DFT results

| Formula | Symmetry | Case | Method | WF [eV] |
|---|---|---|---|---|
| Ti4CrAlN2 (titanium chromium aluminum nitride) | P-6m2 | (11-20) face, 7.3 Å film | GGA-PBEsol | 3.3 |